Mg4B6O13 [I-43m], temperature: 300 by Boltzmann equation in r²SCAN => mean width of the phonons, as a share of their frequency, at 300 K by the Boltzmann equation in r2SCAN 0.72 %
Ag2SbSe3 [Pnma, No. 62] by Boltzmann equation in r²SCAN+rVV10 => mean width of the phonons, as a share of their frequency, at 300 K by the Boltzmann equation in r2SCAN 12.63 %